Computed values

crystal & space group & system & experiment & theory & result \\
\hline
YCr4Al8 & #139 & - & - & r²SCAN & energy above the hull (EAH) 0.0 meV atom⁻¹; cohesive energy 3.91 eV atom⁻¹; electronic density of states at the Fermi level N(EF) 0.28 per eV per atom; unenhanced Sommerfeld coefficient γ 8.5 mJ/(mol K²); crystallographic density Dx 4.04 g/cm3 \\
Zr3Fe2CoSn3 & #189 & double counting: fixed, bands: pbesol, kelvin: 600 & - & PBEsol+DMFT at 600 K with a fixed double counting & spectral weight on magnetic ions normalised to the total at the poorer edge of the DMFT energy gap, assigned 0 if there is no gap or a broad band sets it 0.00 %; electronic heat capacity coefficient by DMFT 29.7 mJ/(mol K²) \\
Sr2Pd12Si7 & #174 & - & - & r²SCAN & energy above the hull (EAH) 12 meV atom⁻¹; cohesive energy 4.80 eV atom⁻¹; electronic density of states at the Fermi level N(EF) 0.45 per eV per atom; unenhanced Sommerfeld coefficient γ 22.3 mJ/(mol K²); crystallographic density Dx 8.13 g/cm3 \\
LaPt5Si3 & #63 & - & - & r²SCAN & energy above the hull (EAH) 67 meV atom⁻¹; cohesive energy 6.12 eV atom⁻¹; electronic density of states at the Fermi level N(EF) 0.30 per eV per atom; unenhanced Sommerfeld coefficient γ 6.39 mJ/(mol K²); crystallographic density Dx 12.75 g/cm3; formation energy with SOC -0.941 eV atom⁻¹ \\
YGeF7 & #4 & - & - & r²SCAN & heat capacity at constant volume (50 K) 31.5 J/(mol K); heat capacity at constant volume (100 K) 83.7 J/(mol K); heat capacity at constant volume (200 K) 150.3 J/(mol K); heat capacity at constant volume (298 K) 181.8 J/(mol K); heat capacity at constant volume (600 K) 211.5 J/(mol K); heat capacity at constant volume (1000 K) 219.6 J/(mol K) \\
MgLuNi2P2 & #164 & on the lattice of MgLaNi2P2 & - & PBEsol+DMFT & electronic specific heat coefficient 11.934 mJ/(mol K²) \\
Zr6N & #162 & - & - & r²SCAN & heat capacity at constant volume (50 K) 45.5 J/(mol K); heat capacity at constant volume (100 K) 104.3 J/(mol K); heat capacity at constant volume (200 K) 145.6 J/(mol K); heat capacity at constant volume (298 K) 159.6 J/(mol K); heat capacity at constant volume (600 K) 170.1 J/(mol K); heat capacity at constant volume (1000 K) 172.9 J/(mol K) \\
TaRu3 & #139 & - & - & r²SCAN & heat capacity at constant volume (50 K) 28.8 J/(mol K); heat capacity at constant volume (100 K) 67.6 J/(mol K); heat capacity at constant volume (200 K) 90.0 J/(mol K); heat capacity at constant volume (298 K) 95.2 J/(mol K); heat capacity at constant volume (600 K) 98.4 J/(mol K); heat capacity at constant volume (1000 K) 99.2 J/(mol K) \\
Ca2IrC & #123 & - & - & r²SCAN & energy above the hull (EAH) 49 meV atom⁻¹; cohesive energy 5.05 eV atom⁻¹; electronic density of states at the Fermi level N(EF) 0.44 per eV per atom; unenhanced Sommerfeld coefficient γ 4.16 mJ/(mol K²); crystallographic density Dx 4.74 g/cm3; formation energy with SOC -0.318 eV atom⁻¹ \\
orthorhombic SrNbO3 & - & - & - & r²SCAN, harmonic & high-to-low edge ratio of the lowest-lying vibrational band gap at the r2SCAN level (1 if no gap opens) 1.17; zero-point energy (r2SCAN) 58.1 meV atom⁻¹; r2SCAN vibrational entropy at 298 K 112.0 J/(mol K) \\
dicobalt germanide(001) surface (Co2Ge) & #129 & 5.8 Å film & - & PBEsol+DMFT & electronic specific heat coefficient 29.673 mJ/(mol K²) \\
La4Ni2Hg3 & #10 & - & - & r²SCAN & energy above the hull (EAH) 0.0 meV atom⁻¹; cohesive energy 3.43 eV atom⁻¹; electronic density of states at the Fermi level N(EF) 0.68 per eV per atom; unenhanced Sommerfeld coefficient γ 14.49 mJ/(mol K²); crystallographic density Dx 9.25 g/cm3; formation energy with SOC -0.539 eV atom⁻¹ \\
PdAuAgSn2 & #156 & - & - & PBEsol+DMFT & electronic specific heat coefficient 4.000 mJ/(mol K²) \\
Ba2LaAuO6 & #148 & element: Au & - & a learned potential, harmonic, at constant volume, on a structure that the potential relaxed and DFT didn't & harmonic phonon heat capacity at 298 K calculated with a machine-learned potential 204 J/(mol K) \\
Cu4GaSn & #63 & - & - & r²SCAN & energy above the hull (EAH) 27 meV atom⁻¹; cohesive energy 3.66 eV atom⁻¹; electronic density of states at the Fermi level N(EF) 0.29 per eV per atom; unenhanced Sommerfeld coefficient γ 4.08 mJ/(mol K²); crystallographic density Dx 8.61 g/cm3; formation energy with SOC -0.044 eV atom⁻¹ \\
chalcopyrite copper gallium sulfide (CuGaS2) & #122 & - & heat capacity 89.2 J/(mol K) (single crystal) & r²SCAN+rVV10, quasi-harmonic to first order, at constant pressure, with the electrons' part, if any & r2SCAN isobaric heat capacity at 300 K 90.0 J/(mol K) \\